Calculated properties

- BaCuScSe$_{3}$ [Cmcm, #63]: r²SCAN average on-site force constant of Ba 63 N/m, average on-site force constant of Cu 64 N/m, average on-site force constant of Sc 92 N/m, average on-site force constant of Se 101 N/m
- C4H6ClLiN2 [Pca21]: r2SCAN+rVV10 average on-site force constant of Li 64 N/m, average on-site force constant of C 864 N/m, average on-site force constant of N 680 N/m, average on-site force constant of H 220 N/m, average on-site force constant of Cl 46 N/m
- Gd2Si2O7 [P21/c]: r²SCAN average on-site force constant of Gd 234 N/m, average on-site force constant of Si 716 N/m, average on-site force constant of O 291 N/m
- GdO$_{8}$P$_{2}$V [C2, #5]: r2SCAN+U average on-site force constant of Gd 181 N/m, average on-site force constant of V 337 N/m, average on-site force constant of P 998 N/m, average on-site force constant of O 344 N/m
- LaAlTe2 [Pm]: r2SCAN+rVV10 average on-site force constant of La 112 N/m, average on-site force constant of Al 78 N/m, average on-site force constant of Te 89 N/m
- CoB4O7 [Cmcm]: r2SCAN+U average on-site force constant of Co 178 N/m, average on-site force constant of B 501 N/m, average on-site force constant of O 427 N/m
- Al$_{7}$Au$_{3}$Er [R-3c, #167]: r²SCAN average on-site force constant of Er 90 N/m, average on-site force constant of Au 154 N/m, average on-site force constant of Al 114 N/m
- Al$_{3}$B$_{4}$O$_{12}$Sn [R32, #155]: r²SCAN average on-site force constant of Al 309 N/m, average on-site force constant of Sn 152 N/m, average on-site force constant of B 627 N/m, average on-site force constant of O 366 N/m